Simulation summary

With r2SCAN meta-GGA, we obtain for orthorhombic Au2 Si4 Y3 Zn2 (Immm) a field gradient Vzz (Zn) of -3.68 ×10²¹ V/m², a field gradient's asymmetry (Zn) of 0.19, a quadrupole coupling size (Zn) of 10.9 MHz and a highest NQR line (Zn) of 3.23 MHz.
Calculations on orthorhombic Co1 Nb4 Ru1 Ta4 (Cmmm) with r2SCAN meta-GGA yield a mean distance from Co to its 8 nearest neighbours of 2.746 Å.
With r2SCAN meta-GGA, we obtain for hexagonal nickel germanide (NiGe) (P6/mmm) a states at the Fermi level per eV per atom of its element (Ni 3d) of 0.61, a states at the Fermi level per eV per atom of its element (Ge 4s) of 0.099 and a states at the Fermi level per eV per atom of its element (Ge 4p) of 0.43.
Calculations on La5InS8 (I-4) with r2SCAN meta-GGA yield a powder d of 11.1 pm/V, a largest d with pump and harmonic polarised alike of 15.1 pm/V and a Miller ratio of 0.029 pm/V.